DFT results

According to DFT-PBEsol, ZrMo2SiC4 (P3m1, No. 156) (biaxial ε_∥ = -0.5%, (10-10) plane) has a near-Fermi-level density of states (DOS, window half-width ≈ 0.2 eV) of 0.337 states/eV per atom, a strain energy E_s of 0.524 meV per atom and an average in-plane stress (tensile positive) of -1.355 GPa. According to DFT-HSE06, HfTaCS (P-6m2, No. 187) has a near-Fermi-level density of states (DOS, window half-width ≈ 0.2 eV) of 0.280 states/eV per atom. According to AM05, BaLaAl2Ge2 (P-3m1, No. 164) has a near-Fermi-level density of states (DOS, window half-width ≈ 0.2 eV) of 0.440 states/eV per atom. According to GFN1-xTB (tight binding), TiPt2S2Se4 (P-3m1, No. 164) (biaxial ε_∥ = -1%, (0001) plane) (remark: doubtful: it relaxed to a cell whose proportions differ from the given one's by over 8%) has a near-Fermi-level density of states (DOS, window half-width ≈ 0.2 eV) of 1.205 states/eV per atom, a strain energy E_s of 1.217 meV per atom and an average in-plane stress (tensile positive) of -0.900 GPa.